With G₀W₀@PBE, we obtain for CaMg₂Bi₂ [#164] (on the r2SCAN+rVV10 structure) a computed least direct gap of 1.17 eV.
With r2SCAN-L, we obtain for Ti₃NiGe₂Si₂ [#25] (remark: doubtful: it includes the strain energy of another functional's geometry) a formation energy of -0.32 eV per atom.
Calculations on TlCuO [I41/a] (temperature: 900, bands: hse06, carriers: electrons, doping: 19) with AMSET without the carriers' screening of phonons (r2SCAN's bands fitted to HSE06's, with spin-orbit coupling) yield a Seebeck coefficient with 10¹⁹ electrons per cm³ at 900 K by AMSET of -322 μV/K, a peak power factor with electrons at 900 K by AMSET of 5.4 μW/(cm K²), a peak power factor with electrons at 900 K by AMSET along the best axis of 6.5 μW/(cm K²), a ratio of the best axis's peak power factor with electrons at 900 K by AMSET to the worst axis's at that doping of 2.1 and a peak figure of merit with electrons at 900 K for an assumed lattice of 0.35.
With r2SCAN with HSE06 band edges, we obtain for CoV/ZrO₂ (remark: a learned potential made the glass; doubtful) a hole barrier of 3.797 eV.
With PBEsol, we obtain for LuGa₂Al₂ [#139] (+1% biaxial strain in the (001) plane) a volume of 18.4 Å³ per atom.
With HSE06, we obtain for Fr₂RbLaF₆ [#225] a computed least direct gap of 7.40 eV, a computed band gap with spin-orbit coupling of 7.28 eV and a computed least direct gap with spin-orbit coupling of 7.28 eV.
Calculations on Eu₃V₂O₇ [#139] with r2SCAN (remark: the magnetic order is undecided) yield a largest atomic moment of 6.62 μB, a magnetisation of 0.54 T, a size of the spin polarisation at Fermi level of 21 % and a lead of parallel spins over the best other order of -6 meV per magnetic atom.
Calculations on C₁₀H₂₀N₂NiS₄ [#14] with r2SCAN+rVV10 yield a mean Bader charge (N) of -1.28 e, a mean Bader charge (H) of 0.04 e, a mean Bader charge (Ni) of 0.56 e, a mean Bader charge (C) of 0.17 e and a mean Bader charge (S) of -0.09 e.
With r2SCAN, we obtain for Nb₃Ag [#65] a reflectance (450 nm) of 56 %, a reflectance (550 nm) of 64 %, a reflectance (633 nm) of 66 % and a reflectance (650 nm) of 66 %.
Calculations on CaZrN2 [R-3m] with WC (remark: without LO-TO splitting) yield a highest zone-center phonon frequency of 604 cm⁻¹.
With r2SCAN+U shifted to the HSE06 gap, we obtain for Ca₂U₂O₇ [#2] a refractive index at long wavelengths of 1.98, an electronic permittivity of 3.91, a refractive index at 589 nm of 2.02, a birefringence at long wavelengths of 0.145, a birefringence at 589 nm of 0.145 and a Abbe number of 32.
With r2SCAN+rVV10, we obtain for Sr₂YbS₃ [#164] a states at the Fermi level of 0.42 per eV per atom.
Calculations on holes in the valence band of BaMg₅Sb₄ [#164] with r2SCAN + spin-orbit coupling (remark: The undoped crystal's own electrons and holes change the coefficient by 10 μV/K or more up to 10¹⁸ per cm³ at 600 K and up to 10¹⁹ at 900 K, and the second set's often at heavier doping and lower temperature too. Those values, of which some even have their sign reversed, hang on the gap, and on giving electrons and holes the same relaxation time. r2SCAN usually makes a gap too narrow. HSE06 gives these bands a gap of 0.65 eV) yield a Seebeck coefficient at 900 K (doping 1e+19 per cm³) of 313 μV/K, a Seebeck coefficient at 900 K (doping 1e+20 per cm³) of 190 μV/K and a Seebeck coefficient at 900 K (doping 1e+21 per cm³) of 74 μV/K.
With r2SCAN+rVV10, we obtain for NpSb [P4/mmm] a lowest plasmon of 14.56 eV, a sunlight absorbed by an opaque piece of 47 %, a daylight through a 10 nm film of 28 % and a width of hyperbolic range of 0.00 eV.
Calculations on PdGeSb [#14] with r2SCAN yield a resistivity times mean free path along worst axis of 77.3 ×10⁻¹⁶ Ω m².
With r2SCAN+rVV10 with HSE06 band edges, we obtain for cubic GaAs(110) grown on orthorhombic perovskite YScO₃(001) a valence offset (film less substrate) of 2.65 eV and a conduction offset (film less substrate) of -2.34 eV.
Calculations on Cu4CrSe4 [I-42m] with r2SCAN yield a resistivity times mean free path along worst axis of 56.6 ×10⁻¹⁶ Ω m² and a spin polarisation of current of 100 %.
With r2SCAN+U, we obtain for the (010) surface of LiCrSi₂O₆ [#14] (half a layer of Li₂O₄ termination above CrSi₂O₂, O, O, O, O, CrSi₂O₂ and Li₂O₄, from the bulk band edges) a surface electron affinity of 4.08 eV.
With BLYP, we obtain for MnSiO₃ [#148] a net magnetic moment of 0.00 μB per atom.
With r2SCAN, we obtain for the (201) surface of CaGe₂O₅ [#55] (O termination above CaGe₂O₂) a filled surface states above valence top of 0.62 eV and a tensile surface stress averaged over directions of 1.3 N/m.
With r2SCAN, we obtain for AgIn₃Sn₂ [#65] an interband ε2 (3 eV) of 5.8 and an interband ε2 (5 eV) of 1.6.
Calculations on ordered LaGe₀.₅Si₀.₅ [#12] with r2SCAN yield an elastic constant (C44) of 63.9 GPa, an elastic constant (C55) of 44.2 GPa, an elastic constant (C66) of 44.1 GPa, an elastic constant (C15) of 11.3 GPa, an elastic constant (C25) of -8.0 GPa and an elastic constant (C35) of -0.5 GPa.
With r2SCAN+rVV10 with HSE06 band edges, we obtain for H vacancy in C14H12Ag2N8S2 [Aea2] (site 8b at 0.06 0.33 0.52, in equilibrium with the phases into which the crystal would decompose) (remark: further charges may be stable) a formation energy with Fermi level at valence band top (charge +1) of -0.42 eV.
Calculations on C on O's site next to interstitial H in monoclinic HfO2 [P21/c] with r2SCAN (remark: C_O–H_i(+5) may not be converged) yield a binding energy (positive if they attract) (C_O(+4) + H_i(+1) → C_O–H_i(+5)) of -0.52 eV.